compound & symmetry & system & method & tensile surface stress τ averaged over in-plane directions [N/m] \\
\hline
LaRu2Al2B(001) surface & #123 & outermost layer half a layer of La, subsurface Al & r2SCAN & 1.4 \\
TaNiGe & Pnma & (210) surface, ending in Ge over Ta & r2SCAN & 3.5 \\
DyPdIn(10-10) surface & #189 & outermost layer half a layer of DyPdIn, subsurface In & r2SCAN & 0.9 \\
tetragonal zircon BiVO4(100) surface & #141 & outermost layer O, subsurface BiVO2 & r2SCAN & 0.3 \\
YCu2Ge2(001) surface & #139 & outermost layer half a layer of Y, subsurface Ge & r2SCAN & 0.6 \\
A15 Cr3Ge(100) surface & - & outermost layer half a layer of Cr, subsurface Cr2Ge & r2SCAN & -1.9 \\
ordered Hg0.5Cd0.5Te(112) surface & #115 & outermost layer HgCdTe2, subsurface HgCdTe2 & r²SCAN+rVV10 & 0.4 \\
Sr2InIrO6(010) surface & #14 & outermost layer O, subsurface O & r2SCAN & 0.1 \\
InGa2Sb3 & Cc & (010) surface, ending in InGaSb over Sb & r²SCAN+rVV10 & 0.4 \\
TeO2(110) surface & #26 & outermost layer O, subsurface TeO & r²SCAN+rVV10 & 0.6 \\
BaCaSiS4(10-1) surface & #11 & outermost layer Ca, subsurface 3 S & r²SCAN+rVV10 & 0.3 \\
TiV3O8(010) surface & #8 & outermost layer TiV3O8, subsurface TiV3O8 & r2SCAN & 1.2 \\
epsilon-Ag3Sn(010) surface & - & outermost layer half a layer of Ag, subsurface AgSn & r2SCAN & 0.7 \\
Au3SnP7(001) surface & #11 & outermost layer 3 Au, subsurface 3 P & r2SCAN & -0.4 \\
Ag3SbS4(001) surface & #121 & outermost layer half a layer of Ag, subsurface 2 S & r2SCAN & 0.2 \\
Cr3Ga(110) surface & #223 & outermost layer half a layer of Ga, subsurface 2 Cr & r2SCAN & 0.8 \\
Pd2As(010) surface & #36 & outermost layer As, subsurface Pd and Pd & r2SCAN & -0.1 \\
Ba3Si4(001) surface & #136 & outermost layer half a layer of Ba, subsurface Ba & r2SCAN & 0.4 \\
Zr3GaN(130) surface & #63 & outermost layer Ga, subsurface Zr & r2SCAN & 2.2 \\
CuGa2AsTe2(116) surface & #119 & outermost layer CuGa2AsTe2, subsurface CuGa2AsTe2 & r²SCAN+rVV10 & 0.5 \\
FeCo2Ge2 & Pmma & (100) surface, ending in half a plane of CoGe2 over FeCo & r2SCAN & 0.5 \\
Ca3IrIn3Sn2(10-10) surface & #189 & outermost layer Ca, subsurface Sn & r2SCAN & 1.2 \\
Ag2Sn3Se4 & C2/m & (110) surface, ending in Sn over AgSe & r²SCAN+rVV10 & -0.2 \\
KYbS2(10-11) surface & #166 & outermost layer half a layer of K, subsurface S & r2SCAN & 0.4 \\